First-principles data

At the DFT (r2SCAN) level, Ga2InPd9 in #123 shows a volume of the conventional unit cell (12 atoms) of 181.3 Å³.

According to hybrid DFT (HSE06), Co2Mg4SrY in #38 (remark: doubtful: a missing or small moment may come from starting with too little spin, or none) has a cell volume of 350.5 Å³, a number of atoms in the cell of 16 and a volume per atom of 21.91 Å³.

According to TM, AgPo2Y in #166 has a unit cell volume (hexagonal axes, Z = 3) of 363.4 Å³.

According to vdW-DF3-opt1, Al2Ca2Se5 in #164 has a unit cell volume of 229.5 Å³, a number of formula units Z of 1 and a volume per atom of 25.50 Å³.